formula & space group & method & result \\
\hline
cubic Li$_{2}$AuSn & No. 216 & r2SCAN meta-GGA & contrast of the reflectance between polarisations at 633 nm 0 points \\
monoclinic Li$_{3}$Ta$_{12}$O$_{31}$ & No. 6 & r2SCAN meta-GGA & contrast of the reflectance between polarisations at 633 nm 1 points; mean ε2 of the transitions between bands from 800 to 2500 nm 0.0; mean absorption of a small sphere in water from 700 to 1350 nm 0.308 μm² per μm³; mean absorption of a small sphere in water from 400 to 700 nm 0.2 μm² per μm³ \\